{"compound": "tetragonal PbCdSn₂Sb₄ (lead cadmium tin antimonide)", "space_group": "I4̄", "system": "under biaxial strain of -0.8% in the (001) plane", "method": "PET-OMat-S (machine-learned potential)", "lowest Γ-point phonon frequency excluding acoustic modes (imaginary reported as negative) [cm-1]": 20.67}